{"compound": "RuZrWN2", "space_group": "R3m, rhombohedral", "method": "PET-OMat-S (machine-learned potential)", "unit cell volume (hexagonal axes, Z = 3) [Å³]": 182.7}
{"compound": "B2 MgAu", "space_group": "Pm-3m, cubic", "method": "EAM (force field)", "conventional cell volume (2 atoms) [Å³]": 38.17}
{"compound": "InAl2N3", "space_group": "Cm, monoclinic", "method": "r2SCAN+rVV10", "volume of the conventional unit cell [Å³]": 287.3, "number of atoms in the cell": 24}
{"compound": "Mo6SnGe", "space_group": "P4/mmm, tetragonal", "method": "r2SCAN+rVV10+SOC", "conventional cell volume [Å³]": 126.5, "number of formula units Z": 1, "volume per atom [Å³]": 15.82}
{"compound": "Zn3AsI3", "space_group": "Amm2, orthorhombic", "method": "r2SCAN", "conventional cell volume (Z = 2) [Å³]": 433.6}
{"compound": "Ir2PtZn4", "space_group": "Cmmm, orthorhombic", "method": "r2SCAN", "unit cell volume (Z = 2) [Å³]": 209.9}
{"compound": "K2LiSb", "space_group": "F-43m, cubic", "method": "HSE06", "unit cell volume (16 atoms) [Å³]": 489.3, "volume per atom [Å³]": 30.58}
{"compound": "Cd2SnSiAs4", "space_group": "Ama2", "method": "PET-OMAD-S (machine-learned potential)", "unit cell volume [Å³]": 829.9, "number of formula units Z": 4}